First-principles data

formula  space group  system  functional  remark  result
Y3Pd4Zn4  Immm  -  r2SCAN meta-GGA  -  absorption of a small sphere in water (400 to 700 nm) 23 μm²/μm³; absorption of a small sphere in water (700 to 1350 nm) 4.0 μm²/μm³
BaBAsS4  Pnma  (100) surface, ending in S over BAs, 2 S and S, from the bulk band edges  r2SCAN+rVV10  -  surface electron affinity 4.10 eV
RuPSe  P2$_1$/c  +1.5% biaxial strain in the (001) plane  DFT (PBEsol)  without LO-TO splitting  highest zone-center phonon 374 cm-1
TcAlGe  P4/nmm  (001) surface  r2SCAN meta-GGA  -  work function 4.71 eV